Calculated properties

Formula	Symmetry	System	Theory	Remark	Result	expt.
PdSnSe2	R-3m	-	PBEsol+DMFT	-	linear specific heat coefficient γ 6.892 mJ/(mol K²)	-
V₂Te₃	C2/m	ultrathin sheet, 1 layer	PBEsol+DMFT	-	linear specific heat coefficient γ 11.875 mJ/(mol K²)	-
ScAu2In	P4/mmm	-	r2SCAN meta-GGA	-	energy above the convex hull 85 meV/atom; cohesive energy of the solid 3.94 eV/atom; density of states at the Fermi level 0.38 per eV per atom; Sommerfeld constant without mass enhancement 3.52 mJ/(mol K²); density 11.64 g cm⁻³; heat of formation with spin-orbit effects included -0.629 eV/atom	-
Ba₂NbSnO₆	P4/mmm	-	PBEsol+DMFT	-	linear specific heat coefficient γ 13.12 mJ/(mol K²)	-
Y2SnSb	Cmcm	-	r2SCAN+rVV10	-	energy above the convex hull 14 meV/atom; cohesive energy of the solid 4.87 eV/atom; density of states at the Fermi level 0.35 per eV per atom; Sommerfeld constant without mass enhancement 3.28 mJ/(mol K²); density 6.10 g cm⁻³; heat of formation with spin-orbit effects included -1.136 eV/atom	-
La₄MnSi₃O₁₃	P6₃	-	r2SCAN+U	-	Cv (T = 50 K) 67 J/(mol K); Cv (T = 100 K) 178 J/(mol K); Cv (T = 200 K) 311 J/(mol K); Cv (T = 298 K) 384 J/(mol K); Cv (T = 600 K) 475 J/(mol K); Cv (T = 1000 K) 504 J/(mol K)	-
RuPSe	P2₁/c	-	r2SCAN meta-GGA	-	lowest optical phonon frequency at Γ (imaginary shown as negative) 137.5 cm⁻¹; orientation-averaged linear thermal expansion coefficient αL(300 K) 6.333 ppm/°C; heat-capacity-weighted average of the mode Grüneisen parameters at 300 K 1.407; heat capacity Cp at 300 K 66.12 J/(mol K); entropy at 298.15 K 68.67 J/(mol K)	-
Ni₂Se₃	P3̄1c	-	r2SCAN meta-GGA	-	energy above the convex hull 34 meV/atom; cohesive energy of the solid 3.70 eV/atom; density of states at the Fermi level 0.43 per eV per atom; Sommerfeld constant without mass enhancement 5.05 mJ/(mol K²); density 6.69 g cm⁻³	-
CaRu₂PN	Cmcm	-	r2SCAN meta-GGA	-	energy above the convex hull 107 meV/atom; cohesive energy of the solid 5.34 eV/atom; density of states at the Fermi level 0.34 per eV per atom; Sommerfeld constant without mass enhancement 4.05 mJ/(mol K²); density 6.68 g cm⁻³	-
YCoAlGa	Cmc21	-	PBEsol+DMFT	-	linear specific heat coefficient γ 9.280 mJ/(mol K²)	-
TiAl₃N₄	Pm3̄m	-	PBEsol+DMFT	-	linear specific heat coefficient γ 4.448 mJ/(mol K²)	-
TaNb₅Ru₆	Cmmm	-	r2SCAN meta-GGA	-	energy above the convex hull 68 meV/atom; cohesive energy of the solid 6.76 eV/atom; density of states at the Fermi level 0.88 per eV per atom; Sommerfeld constant without mass enhancement 24.8 mJ/(mol K²); density 10.93 g cm⁻³; heat of formation with spin-orbit effects included -0.269 eV/atom	-
SrCu₃O₃	Cmmm	-	PET-OMat, harmonic, on a structure that the potential relaxed and DFT didn't	-	MLIP ratio of the top to the bottom of the first phonon gap (1 if gapless) 1.04; zero-point vibrational energy (ZPVE) from a machine-learning interatomic potential 45.0 meV/atom; MLIP vibrational entropy S_vib at 298 K 191.1 J/(mol K)	-
Hg₃Te₂S	Cmc2₁	-	r2SCAN+rVV10	-	vibrational entropy S_vib at T = 50 K 93.6 J/(mol K); vibrational entropy S_vib at T = 100 K 165.0 J/(mol K); vibrational entropy S_vib at T = 200 K 256.2 J/(mol K); vibrational entropy S_vib at T = 298 K 313.2 J/(mol K); vibrational entropy S_vib at T = 600 K 415.8 J/(mol K); vibrational entropy S_vib at T = 1000 K 492.0 J/(mol K)	-
Ba2NiSbO6	Fm-3m	-	PBEsol+DMFT	-	linear specific heat coefficient γ 11.31 mJ/(mol K²)	-
ScPt₂	Pnma	-	r2SCAN meta-GGA	-	energy above the convex hull 35 meV/atom; cohesive energy of the solid 6.31 eV/atom; density of states at the Fermi level 0.34 per eV per atom; Sommerfeld constant without mass enhancement 2.40 mJ/(mol K²); density 14.68 g cm⁻³; heat of formation with spin-orbit effects included -1.144 eV/atom	-
Ca₃Pd₂Au₇	R3̄m	-	r2SCAN meta-GGA	-	energy above the convex hull 42 meV/atom; cohesive energy of the solid 3.80 eV/atom; density of states at the Fermi level 0.33 per eV per atom; Sommerfeld constant without mass enhancement 9.4 mJ/(mol K²); density 11.68 g cm⁻³; heat of formation with spin-orbit effects included -0.621 eV/atom	-
SrRh₂Al₅	Immm	-	r2SCAN meta-GGA	-	energy above the convex hull 42 meV/atom; cohesive energy of the solid 4.54 eV/atom; density of states at the Fermi level 0.43 per eV per atom; Sommerfeld constant without mass enhancement 8.08 mJ/(mol K²); density 4.77 g cm⁻³	-
La₄N₂Te₂Se	C2/m	-	r2SCAN+rVV10	-	vibrational entropy S_vib at T = 50 K 46.8 J/(mol K); vibrational entropy S_vib at T = 100 K 128.7 J/(mol K); vibrational entropy S_vib at T = 200 K 246.6 J/(mol K); vibrational entropy S_vib at T = 298 K 325.8 J/(mol K); vibrational entropy S_vib at T = 600 K 475.2 J/(mol K); vibrational entropy S_vib at T = 1000 K 588.6 J/(mol K)	-
Sc₆Ga₂CO	Fm3̄m	-	r2SCAN meta-GGA	-	energy above the convex hull 0.0 meV/atom; cohesive energy of the solid 5.28 eV/atom; density of states at the Fermi level 0.44 per eV per atom; Sommerfeld constant without mass enhancement 10.4 mJ/(mol K²); density 4.26 g cm⁻³	-
amorphous As30Sb15Ga5Se50	-	-	r2SCAN+rVV10	a learned potential made the glass	phonon entropy Sph (T = 300 K) 5.04 k_B per atom; energy of zero-point motion 25.3 meV/atom	-
ScCo₄Ge₂	P4₂/mnm	-	r2SCAN meta-GGA	-	energy above the convex hull 49 meV/atom; cohesive energy of the solid 4.68 eV/atom; density of states at the Fermi level 0.65 per eV per atom; Sommerfeld constant without mass enhancement 10.78 mJ/(mol K²); density 7.56 g cm⁻³	-
PrCo₁₂B₆	R3̄m	-	r2SCAN meta-GGA	-	energy above the convex hull 0.0 meV/atom; density of states at the Fermi level 0.54 per eV per atom; Sommerfeld constant without mass enhancement 24.3 mJ/(mol K²); density 8.03 g cm⁻³; net magnetisation without the 4f contribution 9.62 μB per formula unit	-
Al₈Cu₃Ir	P422	-	PET-OMAD-S (machine-learned potential)	-	orientation-averaged linear thermal expansion coefficient αL(300 K) 15.74 ppm/°C; heat-capacity-weighted average of the mode Grüneisen parameters at 300 K 2.018; heat capacity Cp at 300 K 284.6 J/(mol K); entropy at 298.15 K 364.8 J/(mol K)	-
Pd2Au	C2/c	-	PBEsol+DMFT	-	linear specific heat coefficient γ 12.297 mJ/(mol K²)	-
Tl2PdAs4Se8	P-1	-	r2SCAN+rVV10, harmonic	-	upper-to-lower edge frequency ratio of the lowest phonon band gap (r2SCAN, 1 if no gap) 1.23; vibrational zero-point energy at the r²SCAN level 23.7 meV/atom; r2SCAN phonon entropy Sph(298 K) 657 J/(mol K)	-
MgAgAl	Imma	-	r2SCAN meta-GGA	-	energy above the convex hull 15 meV/atom; cohesive energy of the solid 2.86 eV/atom; density of states at the Fermi level 0.21 per eV per atom; Sommerfeld constant without mass enhancement 1.50 mJ/(mol K²); density 4.88 g cm⁻³	-
SrCa(O₂)₂	C2	-	r2SCAN meta-GGA	-	Cv (T = 50 K) 17.4 J/(mol K); Cv (T = 100 K) 57.6 J/(mol K); Cv (T = 200 K) 104.4 J/(mol K); Cv (T = 298 K) 122.4 J/(mol K); Cv (T = 600 K) 140.4 J/(mol K); Cv (T = 1000 K) 146.4 J/(mol K)	-
La₂Ni₂Au	Cmmm	-	PBEsol+DMFT	-	linear specific heat coefficient γ 12.340 mJ/(mol K²)	-
Zr₄AlSnN₂	P6̄m2	-	r2SCAN meta-GGA	-	energy above the convex hull 91 meV/atom; cohesive energy of the solid 6.11 eV/atom; density of states at the Fermi level 0.38 per eV per atom; Sommerfeld constant without mass enhancement 7.12 mJ/(mol K²); density 6.65 g cm⁻³; heat of formation with spin-orbit effects included -1.208 eV/atom	-
La2TiAu3Ge4	P-4m2	-	r2SCAN meta-GGA	-	energy above the convex hull 80 meV/atom; cohesive energy of the solid 4.50 eV/atom; density of states at the Fermi level 0.42 per eV per atom; Sommerfeld constant without mass enhancement 9.9 mJ/(mol K²); density 9.54 g cm⁻³; heat of formation with spin-orbit effects included -0.690 eV/atom	-
hcp Ru	-	-	PBEsol+DMFT	-	linear specific heat coefficient γ 2.220 mJ/(mol K²)	Sommerfeld coefficient 2.8 mJ/(mol K²) (A3)